First-principles data

cubic ScNiRhGa (F-43m) was studied in r2SCAN, where its hull distance equals 72 meV/atom, its crystal binding energy relative to isolated atoms equals 4.98 eV per atom, its DOS at EF equals 0.63 per eV per atom, its band value of the electronic specific heat coefficient equals 5.92 mJ/(mol K²) and its mass density equals 8.03 g/cm^3.
amorphous Si oxynitride with 83% N was studied in r2SCAN+rVV10 (remark: a learned potential made the glass), where its vibrational contribution to the entropy at room temperature equals 1.21 k_B per atom and its zero-point vibrational energy (ZPVE) equals 111 meV/atom.
Within r2SCAN, La3Al4Si2 (C2/m) is found to have a hull distance of 10 meV/atom, a crystal binding energy relative to isolated atoms of 4.61 eV per atom, a DOS at EF of 0.33 per eV per atom, a band value of the electronic specific heat coefficient of 7.11 mJ/(mol K²) and a mass density of 4.48 g/cm^3.
Within r2SCAN, tetragonal MgRh₂IrB (P4/mmm) is found to have a hull distance of 76 meV/atom, a crystal binding energy relative to isolated atoms of 5.57 eV per atom, a DOS at EF of 0.49 per eV per atom, a band value of the electronic specific heat coefficient of 5.85 mJ/(mol K²), a mass density of 10.62 g/cm^3 and an E_form (SOC) of -0.381 eV per atom.
tetragonal LaCuGa₂Al (I-4m2) was studied in r2SCAN, where its hull distance equals 20 meV/atom, its crystal binding energy relative to isolated atoms equals 4.00 eV per atom, its DOS at EF equals 0.27 per eV per atom, its band value of the electronic specific heat coefficient equals 3.20 mJ/(mol K²) and its mass density equals 6.40 g/cm^3.
Within r2SCAN, melt-quenched amorphous Ni₄₄Au₃₁B₁₈P₇ (at.%) (remark: a learned potential made the glass) is found to have a vibrational contribution to the entropy at room temperature of 3.94 k_B per atom and a zero-point vibrational energy (ZPVE) of 40.8 meV/atom.
orthorhombic TaNiTe₂ (Pmna) was studied in PBEsol+DMFT at 600 K with a fixed double counting, where its proportion of states on the magnetic ions at the poorer edge of the DMFT band gap, defined as 0 if the gap is absent or set by a broad band equals 0.00 % and its electronic heat capacity coefficient by DMFT equals 4.68 mJ/(mol K²).
tetragonal Ti₂TaSn (P4/mmm) was studied in r2SCAN, where its hull distance equals 28 meV/atom, its crystal binding energy relative to isolated atoms equals 5.42 eV per atom, its DOS at EF equals 0.62 per eV per atom, its band value of the electronic specific heat coefficient equals 5.84 mJ/(mol K²), its mass density equals 9.07 g/cm^3 and its E_form (SOC) equals -0.270 eV per atom.
rhombohedral MoAl₅ (R-3c) was studied in PBEsol+DMFT, where its Sommerfeld coefficient γ equals 3.966 mJ/(mol K²).
tetragonal BaZn₂SnSi (I4mm) was studied in r2SCAN, where its hull distance equals 36 meV/atom, its crystal binding energy relative to isolated atoms equals 2.96 eV per atom, its DOS at EF equals 0.18 per eV per atom, its band value of the electronic specific heat coefficient equals 2.15 mJ/(mol K²), its mass density equals 5.96 g/cm^3 and its E_form (SOC) equals -0.375 eV per atom.
Within r2SCAN+U, tetragonal SrCo₂V₂O₈ (I4₁cd) is found to have a lattice vibrational entropy at 50 K of 18 J/(mol K), a lattice vibrational entropy at 100 K of 69 J/(mol K), a lattice vibrational entropy at 200 K of 177 J/(mol K), a lattice vibrational entropy at 298 K of 266 J/(mol K), a lattice vibrational entropy at 600 K of 458 J/(mol K) and a lattice vibrational entropy at 1000 K of 615 J/(mol K).
hexagonal CaWB₄ (P6/mmm) was studied in r2SCAN, where its hull distance equals 83 meV/atom, its crystal binding energy relative to isolated atoms equals 6.15 eV per atom, its DOS at EF equals 0.17 per eV per atom, its band value of the electronic specific heat coefficient equals 2.40 mJ/(mol K²), its mass density equals 7.41 g/cm^3 and its E_form (SOC) equals -0.335 eV per atom.
monoclinic Cr₂W₅ (C2/m) was studied in PBEsol+DMFT, where its Sommerfeld coefficient γ equals 9.814 mJ/(mol K²).
glassy SnO₂–WO₃–In₂O₃ (78.9 mol% SnO₂, 15.8 mol% WO₃, 5.3 mol% In₂O₃) was studied in r2SCAN+rVV10 (remark: a learned potential made the glass), where its vibrational contribution to the entropy at room temperature equals 2.38 k_B per atom and its zero-point vibrational energy (ZPVE) equals 69.9 meV/atom.
rhombohedral SrYTe₂ (R-3m) was studied in r2SCAN+rVV10, where its hull distance equals 37 meV/atom, its crystal binding energy relative to isolated atoms equals 4.60 eV per atom, its DOS at EF equals 0.44 per eV per atom, its band value of the electronic specific heat coefficient equals 4.12 mJ/(mol K²), its mass density equals 5.55 g/cm^3 and its E_form (SOC) equals -1.763 eV per atom.
tetragonal La₂Pd₄AuAl₃ (P-4m2) was studied in r2SCAN, where its hull distance equals 84 meV/atom, its crystal binding energy relative to isolated atoms equals 4.68 eV per atom, its DOS at EF equals 0.54 per eV per atom, its band value of the electronic specific heat coefficient equals 12.7 mJ/(mol K²), its mass density equals 8.16 g/cm^3 and its E_form (SOC) equals -0.832 eV per atom.
SrTiNiAs2 (I-4m2) was studied in PBEsol+DMFT, where its Sommerfeld coefficient γ equals 1.555 mJ/(mol K²).
Within PBEsol+DMFT, Ir4PdPt3 (I4/mmm) is found to have a Sommerfeld coefficient γ of 24.224 mJ/(mol K²).
Rb6LuS4 (P63mc) was studied in r2SCAN+rVV10, where its hull distance equals 10 meV/atom, its crystal binding energy relative to isolated atoms equals 3.42 eV per atom, its DOS at EF equals 0.11 per eV per atom, its band value of the electronic specific heat coefficient equals 2.9 mJ/(mol K²) and its mass density equals 3.45 g/cm^3.
Within r2SCAN, Sc2Se (P63/mmc) is found to have a hull distance of 68 meV/atom, a crystal binding energy relative to isolated atoms of 4.68 eV per atom, a DOS at EF of 0.72 per eV per atom, a band value of the electronic specific heat coefficient of 5.07 mJ/(mol K²) and a mass density of 4.14 g/cm^3.
Y4IrAl (F-43m) was studied in r2SCAN, where its hull distance equals 0.0 meV/atom, its crystal binding energy relative to isolated atoms equals 5.11 eV per atom, its DOS at EF equals 0.64 per eV per atom, its band value of the electronic specific heat coefficient equals 9.06 mJ/(mol K²), its mass density equals 6.16 g/cm^3 and its E_form (SOC) equals -0.569 eV per atom.
Within PET-OMAD-S (machine-learned potential), orthorhombic Mg₄SeTe₃ (Cmmm) is found to have a lowest optical phonon frequency at Γ (imaginary shown as negative) of 30.24 cm-1, a direction-averaged CLTE at room temperature of 20.37 ×10⁻⁶ K⁻¹, a Grüneisen coefficient at a temperature of 300 K of 1.942, an isobaric heat capacity Cp at room temperature of 198.48 J/(mol K) and a third-law entropy at 298.15 K of 311.20 J/(mol K).
Within r2SCAN+rVV10, AgTa2S4 (P3m1) is found to have a hull distance of 24 meV/atom, a crystal binding energy relative to isolated atoms of 5.62 eV per atom, a DOS at EF of 0.35 per eV per atom, a band value of the electronic specific heat coefficient of 5.81 mJ/(mol K²), a mass density of 7.61 g/cm^3 and an E_form (SOC) of -1.021 eV per atom.
CuAl2-type Zr₂Rh was studied in r2SCAN, where its hull distance equals 7 meV/atom, its crystal binding energy relative to isolated atoms equals 6.19 eV per atom, its DOS at EF equals 1.35 per eV per atom, its band value of the electronic specific heat coefficient equals 9.54 mJ/(mol K²) and its mass density equals 7.95 g/cm^3.